Simulation summary

PET-MAD-S 1.6 (machine-learned potential) predicts that BAl₆Sb₃As₄ in C2/m, no. 12 has a ΔEf of 0.14 eV/atom. r2SCAN+rVV10 predicts that ScSr₂Sb₂ in Ibam, no. 72 has a ΔEf of -1.10 eV/atom. r²SCAN gives Li₅N in C2/c, no. 15 a ΔEf of -0.26 eV/atom. r2SCAN+U predicts that VCrO₃ in Ibca, no. 73 has a ΔEf of -2.42 eV/atom. LDA gives Hf3VO8 in Immm (remark: doubtful: it includes the strain energy of another functional's geometry) a ΔEf of -3.61 eV/atom. r²SCAN gives TiCoNiGe in F-43m a ΔEf of -0.44 eV/atom. rMS-RPBEl predicts that V2WSi2 in P4/mbm has a ΔEf of -0.38 eV/atom. PET-OMat-S+D3(BJ) (machine-learned potential) gives BeCu2Br2Cl2 in Fmm2 a ΔEf of -0.86 eV/atom. MACE-MPA-0 (machine-learned potential) gives BiPbCa₂O₆ in R3, no. 146 a ΔEf of -1.96 eV/atom. r2SCAN+rVV10 gives HgCs₂Sb₄S₈ in P-1, no. 2 a ΔEf of -0.62 eV/atom. GGA-PBEsol gives VW₂Si₂ in P4/mbm, no. 127 a ΔEf of -0.20 eV/atom. GGA-PBEsol predicts that LiCa2AlO4 in I-42m has a ΔEf of -2.72 eV/atom. LDA predicts that Pt₂NiCo in P-6m2, no. 187 (remark: doubtful: it includes the strain energy of another functional's geometry) has a ΔEf of 0.01 eV/atom. r²SCAN predicts that NiCuGe₂O₆ in P-1, no. 2 has a ΔEf of -1.40 eV/atom. HSE predicts that NiCoSrBaO₆ in F-43m, no. 216 (remark: doubtful) has a ΔEf of -1.56 eV/atom. r2SCAN+rVV10 gives Co₉MoV₂ in P-3m1, no. 164 a ΔEf of 0.05 eV/atom. vdW-DF3-opt2 gives hexagonal InTbO₃ in P6₃cm, no. 185 a ΔEf of -2.76 eV/atom. GGA-PBEsol gives Lu₂TeSeH₂ in P-6m2, no. 187 a ΔEf of -1.26 eV/atom. r2SCANh gives rock-salt YbS a ΔEf of -2.49 eV/atom. As measured, it has a formation enthalpy of -97.9 kcal/mol (298 K). r²SCAN gives Pb₂ZnCdAs₄ in I-4, no. 82 a ΔEf of -0.10 eV/atom. r²SCAN predicts that InY₂Ca in P4/mmm, no. 123 has a ΔEf of -0.29 eV/atom. r²SCAN gives Ge₇S₅Se₂ in R-3m, no. 166 a ΔEf of -0.14 eV/atom. r2SCAN+U gives Bi4Ni4O11 in Pnma a ΔEf of -1.22 eV/atom. r²SCAN gives La3Pd2Sn3 in Cmcm a ΔEf of -0.96 eV/atom. r2SCAN+U+rVV10 predicts that GaNi₂NaO₆ in Pmm2, no. 25 has a ΔEf of -1.27 eV/atom. r²SCAN gives Nb₅Sr₅O₁₆ in Pmn2₁, no. 31 a ΔEf of -3.09 eV/atom. r²SCAN predicts that V₂InLi₃O₈ in R3, no. 146 has a ΔEf of -2.39 eV/atom. GGA-PBEsol gives ZnPtAgHf in I-4m2, no. 119 a ΔEf of -0.49 eV/atom. GGA-PBEsol predicts that W4Cu in I4/m has a ΔEf of 0.31 eV/atom. HSE predicts that VB3 in C2/m has a ΔEf of -0.58 eV/atom. r²SCAN gives Sc₅MgO₈ in F-43m, no. 216 a ΔEf of -3.56 eV/atom. HSE predicts that NbSrBaLi₃N₄ in Cc, no. 9 has a ΔEf of -0.88 eV/atom.